Calculated properties

With r²SCAN+rVV10, we obtain for InSbTe3 [R3m] (remark: without LO-TO splitting) a highest phonon wavenumber at q = 0 (without LO–TO splitting) of 169 cm⁻¹.

Calculations on Fe2Mo3O12 [Pbcn] with hybrid DFT (HSE06) yield a computed smallest direct band-gap energy Eg,dir of 3.91 eV.

Calculations on SrPdSiGe2 [Fmm2] with HSE12+SOC yield an electronic density of states near the Fermi level (within about 0.4 eV) of 0.286 states/eV per atom.

Calculations on a Pb atom occupying an Ag lattice site in CaYAgCu [F-43m] (on 1 of 8 sublattice sites) with DFT (r2SCAN) yield an a-axis length of 7.162 Å, a ⟨dNN⟩ (dopant site, 8-fold coordination) of 3.169 Å and a volumetric strain based on volume per atom of 1.456 %.

Calculations on NbAu [Pmma] with DFT-PBEsol yield an electronic density of states near the Fermi level (within about 0.2 eV) of 0.723 states/eV per atom, a mean Fermi velocity ⟨vF⟩ of 4.520 10⁵ m/s, a G_VRH of 65.91 GPa, an E_VRH of 178.4 GPa, an unscreened plasma energy averaged over polarisation directions of 5.230 eV and a ⟨ρλ⟩ (orientational average) of 9.547 10⁻¹⁶ Ω m².

Calculations on a film of CuInO2(01-12) on hexagonal CdS(10-10) with r²SCAN+rVV10 yield a work of separation W_sep of 0.697 J/m2, a shortest nearest-neighbour distance across the interface of 2.31 Å and an interfacial dipole of -0.413 eV.

With hybrid DFT (HSE06), we obtain for V(SO4)2 [C2/m] a computed bandgap of 3.04 eV.

Calculations on MgSnN [C2/m] with r²SCAN+rVV10 yield a N(EF) of 0.17 per eV per atom.

Calculations on CaCdFeF6 [P4_2nm] with r²SCAN+U yield a splitting between the top valence band and the next same-spin band of 0.00 eV and an energy separation between the spin-up and spin-down valence-band maxima of 1.90 eV.

Calculations on electrons in Cd2OSe [I-42d] with HSE06+SOC yield a thermopower at 600 K for a doping level of 1e+18 cm⁻³ of -305 μV/K and a thermopower at 600 K for a doping level of 1e+19 cm⁻³ of -134 μV/K.

With DFT (r2SCAN), we obtain for wurtzite MnO a crystallographic density Dx of 4.58 g/cm3, an E_hull (compound itself excluded from the hull) of 8 meV/atom and an atomization energy per atom of 4.94 eV/atom. In experiments on MnO (manganosite, Fm-3m), the density is 5.44 g/cm³. In experiments on MnO (rock-salt, Fm-3m), the cohesive energy is 4.75 eV per atom.

With DFT-PBEsol, we obtain for Ca2Au2AsBi [P3m1] a frequency of the lowest Γ-point optical mode (negative values denote imaginary frequencies) of 53.36 cm⁻¹.

Calculations on Li4Ga3Si3O12Cl sodalite with DFT (r2SCAN) yield a ν of the strongest IR band of 909 cm⁻¹, an intensity of the strongest infrared line of 4410 km/mol, a total intensity of the IR-active modes of 12820 km/mol and a highest polar longitudinal optical phonon frequency of 1012 cm⁻¹.

Calculations on the Ga3Si6P3N16(10-1) surface [P1] with DFT (r2SCAN) (remark: may be polar) yield a surface formation energy of 2.36 J/m2.

With r²SCAN+U, we obtain for ilmenite-type ZnMnO3 a saturation magnetization of 0.72 T.

Calculations on interstitial N in amorphous Al3O3N (mean over sites, Fermi level at the valence band's top, against N2 molecules) with hybrid DFT (HSE06) (remark: this method failed its lab check in oxides; a learned potential made the glass) yield an E_form for charge state +1 of 1.54 eV, an E_form for charge state 0 of 3.22 eV, an E_form for charge state -1 of 5.53 eV, an E_form for charge state -2 of 8.86 eV and an E_form for charge state -3 of 11.57 eV.

Calculations on a F atom occupying a Se lattice site in NaDySe2 [R-3m] with hybrid DFT (HSE06) (remark: 4f levels left out) yield a (+/0) thermodynamic transition level above the valence band edge of 2.58 eV and a (+/0) thermodynamic transition level below the conduction band edge of 0.04 eV.

With hybrid DFT (HSE06), we obtain for Ag2GeSSe2 [Cmc2_1] (+1.2% biaxial strain parallel to (001)) an a-axis length of 12.60 Å, a unit cell dimension b of 7.332 Å, a lattice parameter c of 6.507 Å, a crystallographic density Dx of 5.285 g/cm3, an average nearest-neighbor distance ⟨dNN⟩ of 2.409 Å and a distance from silver to the closest atom in its first coordination shell of 2.613 Å.

Calculations on YNiRuGa2 [I-4m2] with DFT (r2SCAN) yield an average Bader charge of Y of 1.78 e, an average Bader charge of Ni of -0.46 e, an average Bader charge of Ru of -0.87 e and an average Bader charge of Ga of -0.23 e.

Calculations on LiAg2VO4 [I-4] with r²SCAN shifted to the HSE06 gap yield an E_onset (direct absorption, α = 1/μm) of 3.55 eV, a computed absorption onset energy minus bandgap of 0.61 eV, an E_onset (direct absorption, α = 10/μm) of 4.12 eV, a 589 nm absorption coefficient due to k-conserving transitions of 0.00 per μm and a photovoltaic efficiency limit of a 0.5 μm film from direct optical transitions of 1.3 %.

With DFT-PBEsol, we obtain for a neutral vanadium-on-Se antisite defect in a sheet of VSe2 (V-rich limit, 36-atom supercell) a defect formation enthalpy ΔHf of 1.92 eV.

With DFT (r2SCAN), we obtain for Mg3FePt4 [P4/mmm] an average Bader charge of Mg of 1.62 e, an average Bader charge of Fe of 0.91 e and an average Bader charge of Pt of -1.44 e.

Calculations on CrFeP [Pnma] with DFT (r2SCAN) yield an average Bader charge of Cr of 0.97 e, an average Bader charge of Fe of 0.05 e and an average Bader charge of P of -1.02 e.

With hybrid DFT (HSE06), we obtain for Y6AtO12 [R-3] a highest O on-site moment magnitude within atom-centered spheres of 0.14 Bohr magnetons.